At the r2SCAN level, CaMnSe2 in R-3m (absolute temperature 300 K) shows a force from third-order IFCs as % of that from second-order IFCs at classical thermal displacements of 21, a four-phonon scattering as a percentage of all scattering of heat-carrying phonons of 23 and a tunnelling contribution as a percentage of thermal conductivity of 8.

According to r2SCAN+U, NiRhBO5 in P-1 has an average phonon frequency of 466 1/cm, a Θ_D from the first moment of the phonon DOS of 894 K, a widest phononic band gap of 39 1/cm, a zero-point vibrational energy of 86.6 meV per atom and a c_v at 298 K of 0.523 kJ/(kg K).

At the r2SCAN + SOC level, Zr2V3Mn in R-3m shows a MAE density of -0.54 MJ/m³, a MAE of -0.085 meV per magnetic atom and a spin magnetization μ₀M of 0.20 T.

According to r2SCAN, CrRhNi2 in F222 ((001) plane strained biaxially by +2.4%) (remark: doubtful) has an atomic volume of 12.2 A^3/atom.

According to r2SCAN, ordered Cd0.5Zn0.5S0.25Te0.75 in Pm has a calculated largest energy gap near the Fermi level of 1.202 eV and a calculated HOMO-LUMO energy gap ΔE_HL of 1.202 eV.

According to r2SCAN shifted to the HSE06 gap, PbTeO4 in C2/c has a photon energy at which the direct absorption coefficient reaches 1 μm⁻¹ of 3.29 eV, a calculated energy difference ΔE (absorption onset minus band gap) of 0.12 eV, a photon energy at which the direct absorption coefficient reaches 10 μm⁻¹ of 3.95 eV, a 589 nm absorption coefficient due to k-conserving transitions of 0.00 per μm and a theoretical maximum power conversion efficiency of a 0.5 μm thick solar cell from direct absorption of 2.1 %.

At the r2SCAN+U+rVV10 shifted to the HSE06 gap level, ZnMn5Cl12 in C2/m shows a refractive index in the long-wavelength limit of 1.83, a high-frequency dielectric constant of 3.34, a refractive index n (λ = 589 nm) of 1.86, a birefringence in the long-wavelength limit of 0.047, a double refraction for 589 nm light of 0.051 and an Abbe number of 41.

At the r2SCAN+rVV10 level, ZnIn2Te3S in P1 (absolute temperature 300 K) shows a force from third-order IFCs as % of that from second-order IFCs at classical thermal displacements of 21, a four-phonon scattering as a percentage of all scattering of heat-carrying phonons of 12 and a tunnelling contribution as a percentage of thermal conductivity of 1.

According to r2SCAN+rVV10, RbAgThS3 in Cmcm has a shear modulus μ of 21.8 GPa, an E of 54.2 GPa, a negative ratio of transverse to axial strain of 0.24, a mass per unit volume of 5.39 g/cm³, an incompressibility K of 31.4 GPa and an elastic anisotropy index Aᵁ of 1.6.

At the r2SCAN+rVV10 level, CaGaNpCl6 in P-31c shows a DOS effective mass m_d* of the conduction band of 32 m_e, an effective conduction band density of states (300 K) of 4.6e+21 per cm³, an E(next same-spin CB) − E(lowest CB) of 0.00 eV, an energy distance to the bottom of the conduction band of opposite spin of 0.82 eV, an effective mass (holes) of 44 m_e and a valence-band density-of-states effective mass of 15 m_e.

According to r2SCAN, ZnGa8Al2 in C2/m has an enthalpy of formation of 0.11 eV atom⁻¹.

According to r2SCAN, LiAg5F6 in C2/m has a DOS effective mass m_d* of the conduction band of 0.47 m_e, an effective conduction band density of states (300 K) of 8.2e+18 per cm³, an E_CB2 − E_CB1 of 4.69 eV, an effective mass (holes) of 2.4 m_e, a valence-band density-of-states effective mass of 5.8 m_e and an effective density of states at the valence band edge at 300 K of 3.5e+20 per cm³.

At the r2SCAN shifted to the HSE06 gap level, Bi6MgO8(SO4)2 in C2 shows a refractive index in the long-wavelength limit of 2.04, a high-frequency dielectric constant of 4.17, a refractive index n (λ = 589 nm) of 2.09, a birefringence in the long-wavelength limit of 0.107, a double refraction for 589 nm light of 0.120 and an Abbe number of 29.

According to HSE06, CsGaSb4Si2Se12 in P-42c has a calculated band-gap energy of 2.41 eV.

At the r2SCAN level, BaLaAg2 in Pmn21 shows an absolute value of the nuclear quadrupole coupling constant of lanthanum of 45.7 MHz and a max. NQR freq. (La) of 9.78 MHz.

According to r2SCAN, Sc8Ru2Ag in Imm2 has a mean imaginary part of the interband dielectric function from 800 to 2500 nm of 26.

At the r2SCAN+D3(BJ) level, VAlO3(100) in P21/m (film 14.7 angstroms in thickness) (remark: not the ground state) shows a largest atomic spin magnetic moment of 1.692 μ_B.

According to r2SCAN, Nb2IrZn in Pmmm has a real relative permittivity (n² − k²) at 633 nm of 0.03 and an Im(ε) at 633 nm of 23.

According to r2SCAN, Pb3Zr2TiO9 in Cm has a hole effective mass along b of 0.55 m_e, a hole effective mass at 4 degrees from the direction perpendicular to the bc plane of 0.58 m_e and an effective hole mass along a direction tilted 4° from the c axis of 1.4 m_e.

At the HSE06 level, TaW2Mo3 in I4/mmm shows a DOS within ~0.4 eV of E_F of 0.362 states/eV per atom.

At the PBEsol level, CoPt6Ni in P4/mmm shows a longitudinal wave velocity of the polycrystalline aggregate of 4.677 km/s, a polycrystalline transverse sound velocity of 2.402 km/s and a Debye temperature from elastic constants of 332.1 K.

According to r2SCAN, Zr3C2O in C2/m has a reflectance trough wavelength of 450 nm and a reflectance R(λ_dip) of 21 %.

At the r2SCAN level, a configurationally random alloy of Ti3.75Zr1.25Ge3 in P63/mcm shows a mixing energy of 30.7 meV per atom, a mixing enthalpy interaction parameter of 0.262 eV per shared site, a mass per unit volume of 6.23 g/cm³ and a relative volume deviation from Vegard's law of 0.7 %.

According to r2SCAN, the (100) surface of HfZrGa2 in I-4m2 (9.6 Å film) has a DOS within ~0.2 eV of E_F of 0.750 states/eV per atom.